Computed values

With Boltzmann equation in r2SCAN, we obtain for PbTbCuSe3 in No. 62 a ⟨Γ/ω⟩ (phonon BTE, r2SCAN, 300 K) of 8.32 %.
Calculations on Hg4TeSe2S in No. 121 with Boltzmann equation in r2SCAN yield a ⟨Γ/ω⟩ (phonon BTE, r2SCAN, 300 K) of 10.38 %.